Calculated properties

At the r2SCAN+rVV10 level, the CsHg$_{3}$Bi(101) surface (space group I4mm, #107) shows an E$_{surf}$ of 0.4 J/m².
At the r²SCAN level, the cubic lead scandium tantalate(110) surface (space group Fm-3m, #225) shows an E$_{surf}$ of 1.1 J/m².
According to HSE, the BaRu$_{2}$BP(100) surface (space group I4mm, #107) (4.0 Å film) (remark: doubtful: it includes the strain energy of another functional's geometry) has an E$_{surf}$ of 1.7 J/m².
According to r²SCAN, the (01-15) surface of Sr2Mg2Cd15 (space group R-3m) has an E$_{surf}$ of 0.7 J/m².
At the GGA-PBEsol level, the (0001) surface of Au2Sb (space group P63/mmc) (12.8 Å film) shows an E$_{surf}$ of 1.3 J/m².
At the r2SCAN+rVV10 level, the black phosphorus(010) surface (space group Cmce, #64) (terminated by P over P) shows an E$_{surf}$ of 0.2 J/m².
According to r2SCAN+rVV10, the ordered GeTe$_{0.25}$Se$_{0.75}$(10-11) surface (space group R3m, #160) (remark: may be polar) has an E$_{surf}$ of 0.3 J/m².
According to r²SCAN, the B$_{5}$O$_{3}$N$_{3}$(111) surface (space group Ama2, #40) (remark: may be polar) has an E$_{surf}$ of 1.6 J/m².